| formula | method | remark | n-type SBH [eV] | p-type SBH [eV] |
|---|---|---|---|---|
| Cu(100)/1L MoS2 | r2SCAN+rVV10 with HSE06 band edges | this method failed a lab check: a barrier's change between two contacts, against spectra | 0.558 | 1.52 |
| PtGa2 on c-BN(110) | r2SCAN with HSE06 band edges | this method failed its lab check | 2.33 | 3.45 |